Calculated properties

La₂CuCoO₆ (R3̄)
functional: GW (G0W0@r2SCAN)
VBM splitting between the two spin channels: 0.00 eV
CBM splitting between the two spin channels: 0.03 eV
Z(VBM): 0.60
renormalisation factor Z at the conduction-band minimum: 0.58